First-principles data

Zr4Ru7Si6 [Im-3m, no. 229]; DFT-r2SCAN; wavelength of the reflectance dip: 430 nm; reflectivity at the bottom of the spectral dip: 50 %
Ru5PdGa6 [Immm, no. 71]; DFT-r2SCAN; wavelength of the reflectance dip: 670 nm; reflectivity at the bottom of the spectral dip: 37 %
WNi2 [Immm, no. 71]; DFT-r2SCAN; wavelength of the reflectance dip: 560 nm; reflectivity at the bottom of the spectral dip: 57 %
Mg2CuAg [P4/mmm, no. 123]; DFT-r2SCAN; wavelength of the reflectance dip: 660 nm; reflectivity at the bottom of the spectral dip: 68 %
Sc4Ni2PtZn [R-3m, no. 166]; DFT-r2SCAN; wavelength of the reflectance dip: 420 nm; reflectivity at the bottom of the spectral dip: 34 %
Sc4GeTe2Se [P2/m, no. 10]; DFT-r2SCAN; wavelength of the reflectance dip: 420 nm; reflectivity at the bottom of the spectral dip: 31 %
Sr4Bi2N [Cmmm, no. 65]; r²SCAN+rVV10; wavelength of the reflectance dip: 650 nm; reflectivity at the bottom of the spectral dip: 20 %
Ca2NiC2 [C2/c, no. 15]; DFT-r2SCAN; wavelength of the reflectance dip: 660 nm; reflectivity at the bottom of the spectral dip: 25 %
Ni2NbAl [P63/mmc, no. 194]; DFT-r2SCAN; wavelength of the reflectance dip: 460 nm; reflectivity at the bottom of the spectral dip: 54 %
La2MgCu4Zn3 [P-4m2, no. 115]; DFT-r2SCAN; wavelength of the reflectance dip: 390 nm; reflectivity at the bottom of the spectral dip: 42 %
CoSnGe [F-43m]; DFT-r2SCAN; wavelength of the reflectance dip: 410 nm; reflectivity at the bottom of the spectral dip: 34 %
Ba2MgGa4Ge3 [P-4m2, no. 115]; DFT-r2SCAN; wavelength of the reflectance dip: 520 nm; reflectivity at the bottom of the spectral dip: 56 %
Y3Mg2Rh3Zn [Amm2, no. 38]; DFT-r2SCAN; wavelength of the reflectance dip: 600 nm; reflectivity at the bottom of the spectral dip: 54 %
La2NiP [Cmcm, no. 63]; r²SCAN+rVV10; wavelength of the reflectance dip: 400 nm; reflectivity at the bottom of the spectral dip: 36 %
Ba2Pd4GaAs3 [P-4m2, no. 115]; DFT-r2SCAN; wavelength of the reflectance dip: 460 nm; reflectivity at the bottom of the spectral dip: 25 %
Sc4MgIr2Ga [R-3m, no. 166]; DFT-r2SCAN; wavelength of the reflectance dip: 530 nm; reflectivity at the bottom of the spectral dip: 36 %